{"compound": "TiNbSe4", "space_group": "#10", "method": "r²SCAN+rVV10", "states at the Fermi level per eV per atom of its element (Ti 3d)": 0.74, "states at the Fermi level per eV per atom of its element (Nb 4d)": 1.04, "states at the Fermi level per eV per atom of its element (Se 4p)": 0.16}
{"compound": "Ti8PtAg3", "space_group": "#123", "method": "DFT (r2SCAN)", "states at the Fermi level per eV per atom of its element (Ti 3d)": 0.52, "states at the Fermi level per eV per atom of its element (Pt 5d)": 0.47, "states at the Fermi level per eV per atom of its element (Ag 4d)": 0.041}
{"compound": "NaBa5Pd2", "space_group": "#71", "method": "DFT (r2SCAN)", "states at the Fermi level per eV per atom of its element (Ba 5d)": 0.82, "states at the Fermi level per eV per atom of its element (Pd 4d)": 0.059}
{"compound": "Sc2CuSi", "space_group": "#38", "method": "DFT (r2SCAN)", "states at the Fermi level per eV per atom of its element (Sc 3d)": 0.70, "states at the Fermi level per eV per atom of its element (Cu 3d)": 0.084, "states at the Fermi level per eV per atom of its element (Si 3p)": 0.10}
{"compound": "YAgIn", "space_group": "#189", "method": "DFT (r2SCAN)", "states at the Fermi level per eV per atom of its element (Y 4d)": 0.63, "states at the Fermi level per eV per atom of its element (Ag 4d)": 0.040, "states at the Fermi level per eV per atom of its element (In 5s)": 0.023, "states at the Fermi level per eV per atom of its element (In 5p)": 0.30}
{"compound": "SrAg3In", "space_group": "#74", "method": "DFT (r2SCAN)", "states at the Fermi level per eV per atom of its element (Sr 4d)": 0.72, "states at the Fermi level per eV per atom of its element (Ag 4d)": 0.052, "states at the Fermi level per eV per atom of its element (In 5s)": 0.095, "states at the Fermi level per eV per atom of its element (In 5p)": 0.94}
{"compound": "La3BiNTe", "space_group": "#11", "method": "r²SCAN+rVV10", "states at the Fermi level per eV per atom of its element (La 5d)": 0.70, "states at the Fermi level per eV per atom of its element (La 4f)": 0.076, "states at the Fermi level per eV per atom of its element (Bi 6s)": 0.004, "states at the Fermi level per eV per atom of its element (Bi 6p)": 0.087, "states at the Fermi level per eV per atom of its element (N 2p)": 0.072, "states at the Fermi level per eV per atom of its element (Te 5s)": 0.006}
{"compound": "Rh2PdPt3", "space_group": "P4/mmm", "method": "DFT (r2SCAN)", "states at the Fermi level per eV per atom of its element (Rh 4d)": 1.64, "states at the Fermi level per eV per atom of its element (Pd 4d)": 1.26, "states at the Fermi level per eV per atom of its element (Pt 5d)": 1.15}
{"compound": "Sr2Mg12In7", "space_group": "#147", "method": "DFT (r2SCAN)", "states at the Fermi level per eV per atom of its element (Sr 4d)": 0.50, "states at the Fermi level per eV per atom of its element (In 5s)": 0.043, "states at the Fermi level per eV per atom of its element (In 5p)": 1.00}
{"compound": "Nb5Sb4", "space_group": "#87", "method": "DFT (r2SCAN)", "states at the Fermi level per eV per atom of its element (Nb 4d)": 0.68, "states at the Fermi level per eV per atom of its element (Sb 5s)": 0.015, "states at the Fermi level per eV per atom of its element (Sb 5p)": 0.12}
{"compound": "SrAu2Sb2", "space_group": "P4/nmm", "method": "r²SCAN+rVV10", "states at the Fermi level per eV per atom of its element (Sr 4d)": 0.20, "states at the Fermi level per eV per atom of its element (Au 5d)": 0.12, "states at the Fermi level per eV per atom of its element (Sb 5s)": 0.036, "states at the Fermi level per eV per atom of its element (Sb 5p)": 0.47}
{"compound": "VNi15Sb4", "space_group": "#123", "method": "DFT (r2SCAN)", "states at the Fermi level per eV per atom of its element (V 3d)": 1.25, "states at the Fermi level per eV per atom of its element (Ni 3d)": 0.81, "states at the Fermi level per eV per atom of its element (Sb 5s)": 0.022, "states at the Fermi level per eV per atom of its element (Sb 5p)": 0.55}
{"compound": "V4SnGeC2", "space_group": "#187", "method": "DFT (r2SCAN)", "states at the Fermi level per eV per atom of its element (V 3d)": 0.99, "states at the Fermi level per eV per atom of its element (Sn 5s)": 0.064, "states at the Fermi level per eV per atom of its element (Sn 5p)": 0.17, "states at the Fermi level per eV per atom of its element (Ge 4s)": 0.031, "states at the Fermi level per eV per atom of its element (Ge 4p)": 0.23, "states at the Fermi level per eV per atom of its element (C 2p)": 0.085}
{"compound": "Ba8PtAs2", "space_group": "C2/m", "method": "DFT (r2SCAN)", "states at the Fermi level per eV per atom of its element (Ba 5d)": 0.69, "states at the Fermi level per eV per atom of its element (Pt 5d)": 0.041, "states at the Fermi level per eV per atom of its element (As 4s)": 0.016, "states at the Fermi level per eV per atom of its element (As 4p)": 0.21}
{"compound": "Ba2Pd3SnSb4", "space_group": "#115", "method": "r²SCAN+rVV10", "states at the Fermi level per eV per atom of its element (Ba 5d)": 0.20, "states at the Fermi level per eV per atom of its element (Pd 4d)": 0.25, "states at the Fermi level per eV per atom of its element (Sn 5s)": 0.12, "states at the Fermi level per eV per atom of its element (Sn 5p)": 0.17, "states at the Fermi level per eV per atom of its element (Sb 5s)": 0.039, "states at the Fermi level per eV per atom of its element (Sb 5p)": 0.39}
{"compound": "Gd7Rh3", "space_group": "P63mc", "method": "DFT (r2SCAN)", "states at the Fermi level per eV per atom of its element (Gd 5d)": 0.79, "states at the Fermi level per eV per atom of its element (Gd 4f)": 0.017, "states at the Fermi level per eV per atom of its element (Rh 4d)": 0.27}